Calculated properties

Formula & Symmetry & System & Functional & Remark & Result & experimental value \\
\hline
trigonal Zn$_{2}$SrAs$_{2}$(10-11) slab & P-3m1 & top layer Zn, then As & r²SCAN & - & displacement of surface zinc atoms away from the middle of the slab -0.61 Å & - \\
orthorhombic AuPt$_{2}$Ba$_{2}$ & Immm & - & r²SCAN & - & ε″ (interband, 3 eV) 9.6; ε″ (interband, 5 eV) 6.9 & - \\
alpha-As2Te3 & C2/m & O on Te's site, site 4i at 0.28 0 0.34, in the growth that favours it most & r2SCAN+rVV10 with HSE06 band edges & further charges may be stable & E$_{form}$ at the VBM (q = 0) 1.00 eV; E$_{form}$ at the VBM (q = -2) 2.27 eV & - \\
C9H15GdO12 & Cc & - & r2SCAN+rVV10 & - & saturation magnetization 0.27 T & - \\
TiTaMoIr & F-43m & - & WC & - & density of electronic states g(E) within roughly 0.2 eV on either side of the Fermi level 0.315 states/eV per atom; ⟨v$_{F}$⟩ 4.048 10⁵ m/s & - \\
F-43m gallium arsenide (111)A covered by R-3m NaHoS$_{2}$ (0001), coincidence cell 3 & - & - & r2SCAN+rVV10 with HSE06 band edges & 4f levels left out & valence band step from GaAs to NaHoS$_{2}$ -2.12 eV; conduction band step from GaAs to NaHoS$_{2}$ -0.316 eV & - \\
tetragonal Ni$_{4}$Fe(101) slab & I4/m & top layer Ni, then Ni, Ni and Ni & r²SCAN & - & work function Φ 4.39 eV & Ni4Fe (Fm-3m): work function 5 eV \\
LaScIn2 & P4/mmm & - & r²SCAN & - & spin polarization ratio at the Fermi level -14 % & - \\
Ni5GeSb & P4/mmm & - & r²SCAN & - & modulus of rigidity 63.5 GPa; Young's modulus E 170 GPa; Poisson's ratio 0.34; crystallographic density D$_{x}$ 8.95 g/cm³; bulk modulus 170 GPa; universal elastic anisotropy index 0.76 & - \\
orthorhombic indium(I) tetrafluoroborate & Pmn2$_{1}$ & - & r2SCAN shifted to the HSE06 gap & - & zero-frequency electronic refractive index 1.57; electronic dielectric constant 2.46; 589 nm refractive index 1.60; long-wavelength Δn 0.011; birefringence at 589 nm 0.015; Abbe number (ν$_{d}$) 25 & - \\
Sc2V3O8 & P-1 & - & r2SCAN+U & - & m$_{h}$* (40° from b) 4.4 m_e; hole effective mass at 6 degrees from the direction perpendicular to the ab plane 12 m_e & - \\
tetragonal Pd$_{3}$As & I-4 & - & B3LYP & - & E$_{form}$ -0.37 eV per atom & - \\
monoclinic RhPdSe$_{4}$ & P2/m & - & r2SCAN+rVV10 & - & plasma energy ħω_p 3.93 eV; root-mean-square Fermi velocity 6.75 ×10⁵ m/s; ρλ 22.6 ×10⁻¹⁶ Ω m²; lowest Drude plasma frequency 3.13 eV; Drude plasma energy (maximum over directions) 4.55 eV; resistivity–mean free path product along the best axis 18.3 ×10⁻¹⁶ Ω m² & - \\
trigonal RbMgS$_{2}$O$_{8}$ & P-3 & - & r²SCAN & - & magnetic ordering temperature in the mean-field approximation 124 K & - \\
LaGa(BO3)2 & R-3 & - & r²SCAN & - & E$_{form}$ -2.83 eV per atom & - \\
kesterite SnZnCuAgSe$_{4}$ & - & Sr$_{Ag}$, growth conditions giving the lowest defect formation energy & r2SCAN+rVV10 with HSE06 band edges & - & formation energy with the Fermi level at midgap 1.63 eV & - \\
rhombohedral CdMgS$_{2}$ & R3m & - & r²SCAN & signs depend on the cell's orientation & Pockels coefficient r$_{22}$ -1.57 pm/V; Pockels coefficient r$_{33}$ 1.35 pm/V; Pockels coefficient r$_{13}$ -1.03 pm/V; Pockels coefficient r$_{51}$ -0.94 pm/V & - \\
Rb6Au3O & R-3 & - & r²SCAN & - & density of states at the Fermi level 0.37 per eV per atom & - \\
tetragonal RhSrPF & P4/nmm & - & r²SCAN & - & ⟨ε$_{2}$^inter⟩ (800–2500 nm) 5.4 & - \\
monoclinic Ti$_{5}$O$_{2}$(331) slab & C2/c & top layer Ti$_{5}$O$_{2}$, then Ti$_{5}$O$_{2}$ & r²SCAN & - & half the trace of the surface stress tensor (tensile positive) 1.4 N/m & - \\
P4$_{2}$/mnm tantalum dioxide (110) on Im-3m tungsten (110) & - & - & r2SCAN+rVV10 & - & work per unit area to separate the interface into two free surfaces 2.97 J/m^2; shortest interfacial contact distance 2.00 Å; contact potential -1.12 eV & - \\
monoclinic NpTl$_{2}$KBr$_{8}$ & C2/m & - & r2SCAN+rVV10 & - & absolute value of the spin moment μ$_{S}$ at the Np site (SOC included) 2.84 Bohr magnetons; net spin magnetic moment including spin–orbit interaction 3.85 μB per formula unit & - \\
hexagonal Zn$_{3}$CuLa & P6$_{3}$/mmc & - & r²SCAN & - & plasma energy ħω_p 4.00 eV; root-mean-square Fermi velocity 4.86 ×10⁵ m/s; ρλ 15.9 ×10⁻¹⁶ Ω m²; lowest Drude plasma frequency 3.66 eV; Drude plasma energy (maximum over directions) 4.61 eV; resistivity–mean free path product along the best axis 11.6 ×10⁻¹⁶ Ω m² & - \\
Hf3TaSb & C2/m & - & r²SCAN & - & PDOS(E$_{F}$) of hafnium 5d orbitals per eV per atom of Hf 0.86; PDOS(E$_{F}$) of tantalum 5d orbitals per eV per atom of Ta 0.77; PDOS(E$_{F}$) of antimony 5s orbitals per eV per atom of Sb 0.028; PDOS(E$_{F}$) of antimony 5p orbitals per eV per atom of Sb 0.11 & - \\